DFT results

| formula | symmetry | case | functional | remark | result |
|---|---|---|---|---|---|
| Ti2VAu | Ama2 | - | PBEsol+DMFT | - | largest paramagnetic-state d-shell local moment at long times 0.561 Bohr magnetons; highest instantaneous on-site magnetic moment of the d electrons 2.083 Bohr magnetons; quasiparticle mass enhancement factor m*/mb 1.400 |
| Ba3Mn2O8 (barium manganate(V)) | R-3m, no. 166 | - | r2SCAN+U | - | paramagnetic Curie–Weiss temperature -9.3 K |
| AgHg(SO4)2 | C2/m, no. 12 | - | DFT (r2SCAN) | - | main component Vzz of the EFG tensor at Ag -14.6 ×10²¹ V/m²; main component Vzz of the EFG tensor at S -3.38 ×10²¹ V/m²; sulfur electric field gradient (EFG) asymmetry parameter 0.51; S quadrupolar coupling magnitude 5.68 MHz; position of the highest-frequency peak in the sulfur NQR spectrum 2.96 MHz |
| Sc2CrMn3 | P63/mmc, no. 194 | - | DFT (r2SCAN) | - | Cr quadrupolar coupling magnitude 11.6 MHz; position of the highest-frequency peak in the chromium NQR spectrum 6.14 MHz; main component Vzz of the EFG tensor at Mn 2.79 ×10²¹ V/m²; manganese electric field gradient (EFG) asymmetry parameter 0.40; Mn quadrupolar coupling magnitude 22.3 MHz; position of the highest-frequency peak in the manganese NQR spectrum 6.49 MHz |
| RhVO4 (rhodium vanadate) | Cc, no. 9 | - | r2SCAN+U | - | shear modulus of elasticity 64 GPa; E-modulus 170 GPa |
| NiCoTe4 | P2/m, no. 10 | - | r2SCAN+rVV10 | - | main component Vzz of the EFG tensor at Ni 1.04 ×10²¹ V/m²; nickel electric field gradient (EFG) asymmetry parameter 0.37; Ni quadrupolar coupling magnitude 4.08 MHz; position of the highest-frequency peak in the nickel NQR spectrum 2.08 MHz; main component Vzz of the EFG tensor at Co 2.24 ×10²¹ V/m²; cobalt electric field gradient (EFG) asymmetry parameter 0.17 |
| C24H27N3O8SZn | P1, no. 1 | - | r2SCAN+rVV10 | - | bulk modulus B 19 GPa |
| YAgSe2 | P212121, no. 19 | holes | r2SCAN with spin–orbit coupling | - | maximum PF/τ at 300 K 3.1 ×10¹⁰ W/(m K² s); maximum PF/τ at 600 K 9.0 ×10¹⁰ W/(m K² s); maximum PF/τ at 900 K 19 ×10¹⁰ W/(m K² s) |
| NiSi2 (111) on Xe (111) | - | - | r2SCAN+rVV10 | - | shortest film–substrate distance 3.82 Å; potential step due to the interface dipole 0.22 eV |
| Ba6AgAu5 | Immm | - | DFT (r2SCAN) | - | D(EF) 0.87 per eV per atom |
| monoclinic HfO2 | P21/c | C on O's site next to F on O's site | DFT (r2SCAN) | C_O–F_O(+5) may not be converged | metastable (6+/5+) defect level above the top of the valence band 0.48 eV |
| MoO3-II | P21/m | neutral O vacancy, site 2e at 0.6 0.25 0.18, O-rich | r2SCAN+rVV10 | - | defect formation enthalpy ΔHf 3.1 eV |